Simulation summary

zinc-blende InP in F-43m, O on P's site next to a vacancy of In; HSE06 hybrid DFT (remark: O_P–v_In can rearrange into a lower defect); transition level above valence band (0/-1): 0.36 eV; transition level below conduction band (0/-1): 1.00 eV; transition level above valence band (-1/-2): 0.69 eV; transition level below conduction band (-1/-2): 0.66 eV
indium-oxygen glass (40 at.% In and 60 at.% O), manganese at the indium position (Mn_In), averaged over sites; HSE06 hybrid DFT (remark: this method failed its lab check; a learned potential made the glass); transition level above valence band (+1/0): 1.50 eV; transition level below conduction band (+1/0): 0.62 eV
TiScSbO6 in P-31c, chromium at the scandium position (Cr_Sc); r²SCAN with HSE06 band edges; transition level above valence band (+3/+2): 1.05 eV; transition level below conduction band (+3/+2): 3.38 eV; transition level above valence band (+2/+1): 1.08 eV; transition level below conduction band (+2/+1): 3.35 eV; transition level above valence band (+1/0): 1.48 eV; transition level below conduction band (+1/0): 2.96 eV
amorphous Si4O5N2, Sb on Si's site, mean over sites; r2SCAN meta-GGA (remark: the same calculation in HSE06 failed its lab check in oxides; a learned potential made the glass); transition level above valence band (+1/0): 0.69 eV; transition level above valence band (0/-1): 1.28 eV; transition level above valence band (+1/-1): 0.99 eV
Mg2OSe in Pmmn, nitrogen at the selenium position (N_Se); r²SCAN with HSE06 band edges (remark: further charges may be stable); transition level above valence band (0/-1): 0.84 eV; transition level below conduction band (0/-1): 2.73 eV
monoclinic ZrO2, tantalum at the zirconium position next to a hydrogen interstitial (Ta_Zr–H_i); HSE06 hybrid DFT; transition level above valence band (+2/0): 3.71 eV; transition level below conduction band (+2/0): 1.50 eV; transition level above valence band (0/-1): 4.90 eV; transition level below conduction band (0/-1): 0.31 eV
fluoborite (Mg3BO3F3), silicon at the boron position (Si_B); HSE06 hybrid DFT; transition level above valence band (+1/0): 4.09 eV; transition level below conduction band (+1/0): 3.50 eV; transition level above valence band (0/-1): 4.56 eV; transition level below conduction band (0/-1): 3.03 eV
CdAg2SiTe2Se2 in C2, vacant silver site (Va_Ag); HSE06 hybrid DFT; transition level above valence band (0/-1): 0.07 eV; transition level below conduction band (0/-1): 1.26 eV